Calculated properties

| formula | system | functional | distance from boron to the furthest atom in its first coordination sphere [Å] | relative change in the (001) interplanar spacing [%] |
|---|---|---|---|---|
| B27 FeB | +1.2% biaxial strain parallel to (001) | DFT-PBE | 1.802 | -0.885 |